Calculated properties

BaPd4O8 in R-3m / DFT (PBEsol) / energy of formation: -0.8 eV per atom
Rb2Sr2UO6 in No. 12 / r2SCAN meta-GGA / energy of formation: -2.9 eV per atom
TbB4 in P4/mbm / DFT (PBEsol) / energy of formation: -0.6 eV per atom
BiPtTiO6 in P312 / r²SCAN+rVV10 / energy of formation: -1.5 eV per atom
YAg3Cl6 in No. 148 / r²SCAN+rVV10 / energy of formation: -1.5 eV per atom
RbMnSe2 in No. 119 / DFT (PBEsol) / energy of formation: -0.6 eV per atom
Ga7NAs6 in R3m / DFT-LDA (remark: doubtful: it includes the strain energy of another functional's geometry) / energy of formation: -0.2 eV per atom
Ti2W in No. 139 / r2SCAN meta-GGA / energy of formation: 0.1 eV per atom
Sr3VO4 in No. 13 / DFT (PBEsol) / energy of formation: -2.4 eV per atom
In4SiS4 in No. 9 / r²SCAN+rVV10 / energy of formation: -0.5 eV per atom
Ta2Al3Pb in No. 69 / PET-MAD-S 1.6 (machine-learned potential) / energy of formation: 0.1 eV per atom
PbPdIO6 in No. 5 / r2SCAN meta-GGA / energy of formation: -0.6 eV per atom
TlFe3F9 in Amm2 / r²SCAN+U / energy of formation: -2.5 eV per atom
HfPtSi in Pnma / r2SCAN meta-GGA / energy of formation: -1.2 eV per atom
HfZrTi2P2 in No. 107 / r2SCAN meta-GGA / energy of formation: -1.2 eV per atom
Ni4Pd5 in No. 139 / r2SCAN meta-GGA / energy of formation: 0.0 eV per atom
Sr8Ca2Mg in No. 12 / r2SCAN meta-GGA / energy of formation: 0.0 eV per atom
BaAl2ZrO6 in No. 164 / DFT (PBEsol) / energy of formation: -2.9 eV per atom
CsRb2NbSe3Te in Cm / HSE06 hybrid DFT / energy of formation: -1.2 eV per atom
TiVO4 in No. 1 / r²SCAN+U / energy of formation: -2.9 eV per atom
BaAsO3 in Fm-3m / SevenNet-l3i5 (machine-learned potential) / energy of formation: -1.8 eV per atom
Fe3Cu2Au3 in No. 123 / r2SCAN meta-GGA / energy of formation: 0.0 eV per atom
Ru2HfIn in Fm-3m / r2SCAN meta-GGA / energy of formation: -0.5 eV per atom
ordered Ta0.5Nb0.5S2 in No. 164, 1 + 1 superlattice / RPA@r²SCAN / energy of formation: -1.2 eV per atom
Co2OF3 in No. 74 / r²SCAN+U / energy of formation: -2.0 eV per atom
Hg5InI in Imm2 / r2SCAN meta-GGA / energy of formation: -0.1 eV per atom
Gd4CrOS6 in No. 9 / r2SCAN meta-GGA / energy of formation: -2.3 eV per atom
YSc4AlN6 in No. 156 / optB86b-vdW / energy of formation: -1.9 eV per atom
ordered InP0.4Sb0.6 in No. 71 / BEEF-vdW (remark: doubtful: it includes the strain energy of another functional's geometry) / energy of formation: 0.1 eV per atom
CO2 in No. 60 / r²SCAN+D3(BJ) / energy of formation: -1.4 eV per atom
Fr2TiF5 in No. 47 / r²SCAN+U / energy of formation: -3.4 eV per atom
ScTaP2 in No. 123 / DFT-LDA / energy of formation: -1.1 eV per atom